Computed values

B substituting for Ge (next to 2 S and 4 Se) in Sn2Ge2SSe7 (Pm) (1 in 4) was studied in HSE06+D3(BJ), where its calculated highest occupied to lowest unoccupied eigenvalue gap equals 0.000 eV.
A copper atom occupying an aluminum lattice site in Ti3Al (P63/mmc) (1 in 12) was studied in r²SCAN (remark: doubtful: the moment doesn't fit the electron count, so bands are partly filled on this k-mesh), where its calculated highest occupied to lowest unoccupied eigenvalue gap equals 0.000 eV.
Mo substituting for Al in chalcopyrite CuAlS2 (I-42d) (1 in 8) was studied in GGA-PBEsol, where its calculated highest occupied to lowest unoccupied eigenvalue gap equals 0.000 eV.
Bi substituting for Ge in ZnGeO3 (Pnma) (1 in 8) was studied in HSE, where its calculated highest occupied to lowest unoccupied eigenvalue gap equals 0.583 eV, its total spin moment m_s of the cell equals 1 Bohr magnetons and its largest single-site spin moment (m_max) equals 0.170 Bohr magnetons.
A neutral Zn vacancy (site 1 of 5) in CdHgZn5Te7 (R3m) (42-atom cell) was studied in GGA-PBEsol, where its calculated highest occupied to lowest unoccupied eigenvalue gap equals 0.000 eV.
Within HSE, Bi substituting for Sn in PbCdSn2Te4 (P-1) (1 in 8) is found to have a calculated highest occupied to lowest unoccupied eigenvalue gap of 0.000 eV.
A neutral cesium vacancy in CsKS (P4/nmm) (24-atom cell) was studied in HSE (remark: doubtful: the run may have ended in a false, metastable or unconverged electronic or spin state), where its calculated highest occupied to lowest unoccupied eigenvalue gap equals 0.000 eV.
An iodine atom occupying a sulfur lattice site (site 2 of 6) in PbSnS2 (P1) (1 in 12) was studied in LDA, where its calculated highest occupied to lowest unoccupied eigenvalue gap equals 0.000 eV.